DFT results

[DFT (r2SCAN)] MgTa6O16 (Pm): net magnetization = 0.00 μB per atom
[r2SCAN+rVV10] C10H22Cl2CuN2 (C2): formation energy from the elements = -0.22 eV/atom
[Boltzmann equation in r2SCAN] alpha-Mg3Sb2, temperature: 300: mean κ_lat at T = 300 K obtained by solving the phonon Boltzmann equation with r2SCAN force constants = 1.39 W/(m K), lattice thermal conductivity along the least conductive direction at 300 K (BTE, r2SCAN) = 1.34 W/(m K), κL,max/κL,min at 300 K (r2SCAN, BTE) = 1.11, mean phonon Γ/ω (r2SCAN, 300 K) = 7.3 %, r2SCAN coherence fraction κC/(κP + κC) at 300 K = 11 % [measured: thermal conductivity 1.4 W/(m K) (300 K)]
[r2SCAN+rVV10] film of K (110) on Ti-terminated Ti2GaC (0001) (211 MAX structure): work of separation = 1.06 J m-2, adhesion energy Wad (capped at twice the metal's surface energy) = 0.26 J m-2, contact angle θ = 0 deg, interlayer distance at the interface = 3.34 Å
[r2SCAN+rVV10] fluorite ThO2 (110) grown on cubic Si (100), coincidence cell 4: smallest cross-interface atomic separation = 1.73 Å
[DFT (r2SCAN)] Ni5Se8 (F-43m): elastic shear modulus = 28.0 GPa, Young's modulus (Y) = 74.3 GPa, Poisson's ratio ν = 0.33, density ρ = 6.35 g/cm3, B = 71.8 GPa, Ranganathan–Ostoja-Starzewski anisotropy index = 0.04
[r2SCAN + spin-orbit coupling] antiperovskite Ca3SnO (Pm-3m), conduction electrons (remark: The undoped crystal's own electrons and holes change the coefficient by 10 μV/K or more up to 10¹⁸ per cm³ at 300 K, up to 10¹⁹ at 600 K and up to 10²⁰ at 900 K, and the second set's often at heavier doping and lower temperature too. Those values hang on the gap, and on giving electrons and holes the same relaxation time. r2SCAN usually makes a gap too narrow. HSE06 gives these bands a gap of 0.23 eV): highest power factor normalised by the relaxation time at 300 K = 3.7 ×10¹⁰ W/(m K² s), highest power factor normalised by the relaxation time at 600 K = 11 ×10¹⁰ W/(m K² s), highest power factor normalised by the relaxation time at 900 K = 20 ×10¹⁰ W/(m K² s)
[DD-r2SCANH] KNbSe2 (P6_3/mmc), on the lattice of KNbS2: computed band gap = 1.49 eV